r2SCAN meta-GGA gives Sr2LaAl2O7 (I4/mmm, No. 139) a σ_abs/V for a small spherical nanoparticle in water at λ = 400–700 nm of 3.2 μm²/μm³ and a σ_abs/V for a small spherical nanoparticle in water at λ = 700–1350 nm of 14 μm²/μm³. r2SCAN meta-GGA predicts that YNiP (P63/mmc, No. 194) has a σ_abs/V for a small spherical nanoparticle in water at λ = 400–700 nm of 21 μm²/μm³ and a σ_abs/V for a small spherical nanoparticle in water at λ = 700–1350 nm of 8.0 μm²/μm³. r2SCAN meta-GGA gives CaPd4In2Al (R-3m) a σ_abs/V for a small spherical nanoparticle in water at λ = 400–700 nm of 32 μm²/μm³ and a σ_abs/V for a small spherical nanoparticle in water at λ = 700–1350 nm of 4.2 μm²/μm³. r2SCAN meta-GGA gives Rh5Ga2Al (Pbam, No. 55) a σ_abs/V for a small spherical nanoparticle in water at λ = 400–700 nm of 14 μm²/μm³ and a σ_abs/V for a small spherical nanoparticle in water at λ = 700–1350 nm of 3.7 μm²/μm³. r2SCAN meta-GGA gives BaPdIn2Ge (I4mm, No. 107) a σ_abs/V for a small spherical nanoparticle in water at λ = 400–700 nm of 16 μm²/μm³ and a σ_abs/V for a small spherical nanoparticle in water at λ = 700–1350 nm of 7.1 μm²/μm³. r2SCAN meta-GGA predicts that Ag7Al (P4/mmm, No. 123) has a σ_abs/V for a small spherical nanoparticle in water at λ = 400–700 nm of 33 μm²/μm³ and a σ_abs/V for a small spherical nanoparticle in water at λ = 700–1350 nm of 1.1 μm²/μm³. r2SCAN meta-GGA predicts that Sc3NiIn5 (P-62m, No. 189) has a σ_abs/V for a small spherical nanoparticle in water at λ = 400–700 nm of 12 μm²/μm³ and a σ_abs/V for a small spherical nanoparticle in water at λ = 700–1350 nm of 4.9 μm²/μm³. r2SCAN meta-GGA gives PdZnIn (I4/mmm, No. 139) a σ_abs/V for a small spherical nanoparticle in water at λ = 400–700 nm of 24 μm²/μm³ and a σ_abs/V for a small spherical nanoparticle in water at λ = 700–1350 nm of 2.8 μm²/μm³. r2SCAN meta-GGA gives Y8As4PS3 (R-3m, No. 166) a σ_abs/V for a small spherical nanoparticle in water at λ = 400–700 nm of 9.2 μm²/μm³ and a σ_abs/V for a small spherical nanoparticle in water at λ = 700–1350 nm of 22 μm²/μm³. r2SCAN meta-GGA gives ZrTaNi6 (P-6m2, No. 187) a σ_abs/V for a small spherical nanoparticle in water at λ = 400–700 nm of 8.9 μm²/μm³ and a σ_abs/V for a small spherical nanoparticle in water at λ = 700–1350 nm of 2.4 μm²/μm³. r2SCAN meta-GGA predicts that Ca2CuZn (P4/mmm, No. 123) has a σ_abs/V for a small spherical nanoparticle in water at λ = 400–700 nm of 36 μm²/μm³ and a σ_abs/V for a small spherical nanoparticle in water at λ = 700–1350 nm of 6.2 μm²/μm³. r2SCAN meta-GGA predicts that SrAl7 (Fm-3m) has a σ_abs/V for a small spherical nanoparticle in water at λ = 400–700 nm of 5.5 μm²/μm³ and a σ_abs/V for a small spherical nanoparticle in water at λ = 700–1350 nm of 2.1 μm²/μm³. r2SCAN meta-GGA predicts that Sc4Ni2Cu (R-3m, No. 166) has a σ_abs/V for a small spherical nanoparticle in water at λ = 400–700 nm of 20 μm²/μm³ and a σ_abs/V for a small spherical nanoparticle in water at λ = 700–1350 nm of 8.5 μm²/μm³. r2SCAN meta-GGA gives Ba2Au3Bi (Fmmm, No. 69) a σ_abs/V for a small spherical nanoparticle in water at λ = 400–700 nm of 20 μm²/μm³ and a σ_abs/V for a small spherical nanoparticle in water at λ = 700–1350 nm of 5.2 μm²/μm³. r2SCAN meta-GGA gives Hf2NbGe2 (P4/mbm) a σ_abs/V for a small spherical nanoparticle in water at λ = 400–700 nm of 13 μm²/μm³ and a σ_abs/V for a small spherical nanoparticle in water at λ = 700–1350 nm of 5.7 μm²/μm³. r2SCAN meta-GGA predicts that Mg3ZrZn4 (P4/mmm, No. 123) has a σ_abs/V for a small spherical nanoparticle in water at λ = 400–700 nm of 13 μm²/μm³ and a σ_abs/V for a small spherical nanoparticle in water at λ = 700–1350 nm of 4.5 μm²/μm³. r2SCAN+rVV10 predicts that TaNi2Te2Se (P21/m, No. 11) has a σ_abs/V for a small spherical nanoparticle in water at λ = 400–700 nm of 11 μm²/μm³ and a σ_abs/V for a small spherical nanoparticle in water at λ = 700–1350 nm of 4.5 μm²/μm³. r2SCAN meta-GGA gives TaNbWMn (P4mm, No. 99) a σ_abs/V for a small spherical nanoparticle in water at λ = 400–700 nm of 10 μm²/μm³ and a σ_abs/V for a small spherical nanoparticle in water at λ = 700–1350 nm of 4.3 μm²/μm³. r2SCAN meta-GGA predicts that Ir2FeAl (P4/mmm, No. 123) has a σ_abs/V for a small spherical nanoparticle in water at λ = 400–700 nm of 9.6 μm²/μm³ and a σ_abs/V for a small spherical nanoparticle in water at λ = 700–1350 nm of 3.2 μm²/μm³. r2SCAN meta-GGA gives LaAu4Al8Si (I4/mmm, No. 139) a σ_abs/V for a small spherical nanoparticle in water at λ = 400–700 nm of 14 μm²/μm³ and a σ_abs/V for a small spherical nanoparticle in water at λ = 700–1350 nm of 8.3 μm²/μm³. r2SCAN meta-GGA gives Hf2Ir2Sn (P4/mbm) a σ_abs/V for a small spherical nanoparticle in water at λ = 400–700 nm of 12 μm²/μm³ and a σ_abs/V for a small spherical nanoparticle in water at λ = 700–1350 nm of 3.8 μm²/μm³. r2SCAN meta-GGA gives NdRh2Si2 (I4/mmm, No. 139) a σ_abs/V for a small spherical nanoparticle in water at λ = 400–700 nm of 21 μm²/μm³ and a σ_abs/V for a small spherical nanoparticle in water at λ = 700–1350 nm of 5.3 μm²/μm³. r2SCAN meta-GGA predicts that MgMnPt6 (P4/mmm) has a σ_abs/V for a small spherical nanoparticle in water at λ = 400–700 nm of 11 μm²/μm³ and a σ_abs/V for a small spherical nanoparticle in water at λ = 700–1350 nm of 4.0 μm²/μm³. r2SCAN meta-GGA gives CaNi2Si2 (P4/nmm, No. 129) a σ_abs/V for a small spherical nanoparticle in water at λ = 400–700 nm of 28 μm²/μm³ and a σ_abs/V for a small spherical nanoparticle in water at λ = 700–1350 nm of 5.6 μm²/μm³. r2SCAN meta-GGA predicts that Mg2AgSn2 (Cmmm, No. 65) has a σ_abs/V for a small spherical nanoparticle in water at λ = 400–700 nm of 8.6 μm²/μm³ and a σ_abs/V for a small spherical nanoparticle in water at λ = 700–1350 nm of 1.1 μm²/μm³. r2SCAN meta-GGA predicts that La8Y2Mg (C2/m, No. 12) has a σ_abs/V for a small spherical nanoparticle in water at λ = 400–700 nm of 16 μm²/μm³ and a σ_abs/V for a small spherical nanoparticle in water at λ = 700–1350 nm of 4.1 μm²/μm³. r2SCAN meta-GGA predicts that CuIr2Te4 (Fd-3m, No. 227) has a σ_abs/V for a small spherical nanoparticle in water at λ = 400–700 nm of 11 μm²/μm³ and a σ_abs/V for a small spherical nanoparticle in water at λ = 700–1350 nm of 5.7 μm²/μm³. r2SCAN+rVV10 gives CdI2-type HfTe2 a σ_abs/V for a small spherical nanoparticle in water at λ = 400–700 nm of 19 μm²/μm³ and a σ_abs/V for a small spherical nanoparticle in water at λ = 700–1350 nm of 3.0 μm²/μm³. r2SCAN meta-GGA gives Co2MnSi (P4/mmm, No. 123) a σ_abs/V for a small spherical nanoparticle in water at λ = 400–700 nm of 8.5 μm²/μm³ and a σ_abs/V for a small spherical nanoparticle in water at λ = 700–1350 nm of 6.3 μm²/μm³. r2SCAN meta-GGA predicts that Nb2W3 (I4/mmm, No. 139) has a σ_abs/V for a small spherical nanoparticle in water at λ = 400–700 nm of 11 μm²/μm³ and a σ_abs/V for a small spherical nanoparticle in water at λ = 700–1350 nm of 4.3 μm²/μm³. r2SCAN meta-GGA predicts that Sr2Au3Bi (Fmmm, No. 69) has a σ_abs/V for a small spherical nanoparticle in water at λ = 400–700 nm of 21 μm²/μm³ and a σ_abs/V for a small spherical nanoparticle in water at λ = 700–1350 nm of 4.6 μm²/μm³. r2SCAN+rVV10 gives BiCu2Se3 (C2/m, No. 12) a σ_abs/V for a small spherical nanoparticle in water at λ = 400–700 nm of 9.8 μm²/μm³ and a σ_abs/V for a small spherical nanoparticle in water at λ = 700–1350 nm of 6.7 μm²/μm³.